First-principles data

HSE06 run on Mg2ScWS3O3 (space group P1) finished: volume of the unit cell (10 atoms) = 157.4 Å³
r²SCAN+rVV10 run on NbV2MoTe8 (space group Pmm2) finished: unit cell volume (12 atoms) = 314.6 Å³
MACE-MPA-0 (machine-learned potential) run on Ag2HgSiS4 (space group Pmn2_1) finished: cell volume (Z = 2) = 370.9 Å³, volume per atom = 23.18 Å³
MACE-MPA-0 (machine-learned potential) run on Ni8Zn (space group I4/mmm) finished: cell volume V (18 atoms) = 200.5 Å³
HISS run on NiPdAuZn (space group Pmmm) (remark: doubtful: the cell isn't fully relaxed) finished: unit cell volume (Z = 1) = 58.15 Å³
PET-OMAD-S (machine-learned potential) run on Mg5Cu (space group P-62m) finished: unit-cell volume = 117.2 Å³, number of formula units Z = 1, volume per atom = 19.53 Å³
PBEsol run on SrCaZnGa (space group Amm2) finished: unit cell volume (8 atoms) = 218.6 Å³
r2SCAN run on GdPt2Ge2 (space group P4/nmm) finished: cell volume V = 186.0 Å³, number of atoms in the cell = 10, volume per atom = 18.60 Å³
r2SCAN run on low cristobalite (SiO2) finished: volume of the conventional unit cell (Z = 4) = 171.5 Å³
BLYP run on Mg3AlGaSe6 (space group R3m) finished: unit cell volume (hexagonal axes) = 887.3 Å³, number of formula units Z = 3
PBEsol+U run on TmBi2O4Br (space group P4/mmm) finished: volume of the conventional unit cell = 134.7 Å³, number of formula units Z = 1, volume per atom = 16.84 Å³
PBEsol run on Ge3Se (space group Cmcm) finished: cell volume = 318.1 Å³, number of atoms in the cell = 16
PET-OMat-S (machine-learned potential) run on Cr4GaS8 (space group F-43m) finished: unit cell volume = 970.8 Å³, number of atoms in the cell = 52
HSE06+D3(BJ) run on NaNbOCl4 (space group C2) finished: cell volume = 310.7 Å³, number of atoms in the cell = 14
PET-OMATPES (a learned potential that was trained on r²SCAN), at its own relaxed structure and not DFT's run on CrF2 (space group P2_1/c) finished: unit cell volume (Z = 2) = 77.82 Å³, volume per atom = 12.97 Å³
r²SCAN+U run on Mn2InTaO6 (space group R3) finished: unit-cell volume (hexagonal axes, Z = 3) = 357.6 Å³